| Crystal | Space group | System | Functional | Result | experimental value |
|---|---|---|---|---|---|
| Ga2UCl6 | P21/c | - | r2SCAN+U | effective density of states at the valence band edge at room temperature 5.5e+20 cm^-3; spacing between the uppermost valence band and the next one of like spin 0.00 eV; E_VBM − E_VBM(opposite spin) 0.36 eV | - |
| GaNbO₄ | C2/m | (100) surface plane, O termination above Nb | r2SCAN | surface energy γ 1.14 J m⁻² | - |
| C16H14CdN6S4 | P-1 | - | r2SCAN+rVV10 | distance to the convex hull 215 meV per atom; cohesive energy E_c 4.85 eV per atom; D_calc 1.75 g/cm³ | - |
| SrTaSbO₆ | P3̄1c | - | r2SCAN | avg. Bader charge (Sr) 1.72 e; avg. Bader charge (Ta) 3.02 e; avg. Bader charge (Sb) 3.07 e; avg. Bader charge (O) -1.30 e | - |
| SrMn₂(P₂O₇)₂ | P1̄ | - | r2SCAN+U | electron effective mass at 42° from the normal to the ab plane 0.94 m₀; electron effective mass m_e* at 16° from a 8.9 m₀ | - |
| Pd8Al | I4/mmm | - | r2SCAN | atomic volume 14.8 Å³/atom | - |
| AgAlSnSe₄ | I4̄ | - | HSE06 | calculated minimum vertical gap between the valence and conduction bands 2.09 eV; calculated band gap with SOC 1.97 eV; calculated minimum direct band gap with spin-orbit coupling 1.97 eV | AgAlSnSe4 (tetragonal): band gap = 1.85 eV |
| USb | Fm-3m | (001) surface, 9.1 Å film | LDA | workfunction 3.84 eV | - |
| CsTbZnSe₃ | Cmcm | at 300 K | r2SCAN+rVV10 | a-axis κ_ph within one 100 nm crystallite 2.0 W m⁻¹ K⁻¹; lattice thermal conductivity along the b axis within a single 100 nm grain 0.49 W m⁻¹ K⁻¹; lattice thermal conductivity along the c axis within a single 100 nm grain 1.1 W m⁻¹ K⁻¹ | - |
| BaCu2S4 | I41/a | - | r2SCAN | atomic volume 22.9 Å³/atom | - |
| CdAl₂B₂₈ | P1 | - | r2SCAN | effective mass of electrons at an angle of 23° to [11̄1] 0.57 m₀; effective mass of electrons at an angle of 7° to [101̄] 0.72 m₀; electron effective mass m* along a direction tilted 18° from the reciprocal axis b* 1.8 m₀ | - |
| Pd₆AuGa₂ | Fmmm | - | r2SCAN | 4d-projected local density of states at the Fermi level per eV per palladium atom 0.28; 5d-projected local density of states at the Fermi level per eV per gold atom 0.13; 4s-projected local density of states at the Fermi level per eV per gallium atom 0.096; 4p-projected local density of states at the Fermi level per eV per gallium atom 0.26 | - |